Zr2WVO8 (Cmmm); r²SCAN (remark: another spin order may be lower); net moment per formula unit 3.0 μB
Ca3Ag3Zn8 (Immm); r²SCAN; net moment 0.00 μB/formula unit
K2ZnCl2F2 (I4/mmm); r²SCAN+rVV10; magnetic moment per formula unit 0.00 μB
CrV2O5 (Cc); r²SCAN+U; total magnetic moment per formula unit 6.0 μB
FePtAuNi (Pmmm); r²SCAN (remark: not the ground state); net magnetic moment per formula unit 4.53 μB
L12 Ni3Fe (Pm-3m); LDA; net magnetic moment per formula unit 4.62 μB
Li4NpO5 (I4/m); r²SCAN (remark: other calculations of this phase find no net moment); net moment 1.0 μB per formula unit
FeCoNi (I4mm); r²SCAN; magnetic moment 5.26 μB per formula unit
kermesite (Sb2OS2) (P-1); GGA-PBE; total spin moment 0.00 μB per formula unit
K3LiMn2Br9 (P-3m1); r²SCAN+U+rVV10; total magnetic moment per formula unit 9.0 μB
Hf9Re4Co (P63/mmc); GGA-PBE; magnetic moment 0.00 μB/formula unit
NaLu2NF4 (C2/c); r²SCAN; total magnetic moment per formula unit 0.00 μB
Cr2NiIn (C2/m); r²SCAN; total magnetic moment 0.02 μB/formula unit
Ba2CuO2(CO3) (I-42m); r²SCAN; total magnetic moment 0.00 μB/formula unit
NbCoB2 (Pnma); GGA-PBEsol; magnetic moment per formula unit 0.00 μB
ErPS4 (I41/amd); r²SCAN0 (remark: another spin order may be lower); magnetic moment per formula unit 3.0 μB